Computed values

Eliashberg theory (on r2SCAN's linear response, with PBEsol's spin-orbit correction) predicts that In2Te (indium telluride) in P-3m1 has a Sommerfeld constant from r2SCAN with any spin-orbit coupling correction included of 3.23 mJ/(mol K²), an anisotropic Eliashberg Tc (r2SCAN, with any spin-orbit correction) of 1.0 K, an electron-phonon coupling parameter λel-ph of 0.57, a superconducting critical temperature Tc from the isotropic Eliashberg equations of 1.0 K, a clean-limit London penetration depth (r2SCAN, with any spin-orbit correction) of 56 nm and a coherence length ξ of the defect-free superconductor from r2SCAN, with any correction for spin-orbit interaction of 819 nm.

r2SCAN with the coupling to phonons gives ScNb4C4N in I4/mmm (spin-orbit: if heavy) a Sommerfeld constant from r2SCAN with any spin-orbit coupling correction included of 14.35 mJ/(mol K²).

r2SCAN with the coupling to phonons predicts that the Mg-Cu compound Mg2Cu in Fddd has a Sommerfeld constant from r2SCAN with any spin-orbit coupling correction included of 2.32 mJ/(mol K²).

r2SCAN with the coupling to phonons predicts that NiV2Se6 (nickel vanadium selenide) in C2/m (spin-orbit: if heavy) has a Sommerfeld constant from r2SCAN with any spin-orbit coupling correction included of 8.62 mJ/(mol K²).

r2SCAN with the coupling to phonons predicts that the Mg-Pd compound Mg6Pd in Cmcm has a Sommerfeld constant from r2SCAN with any spin-orbit coupling correction included of 7.02 mJ/(mol K²).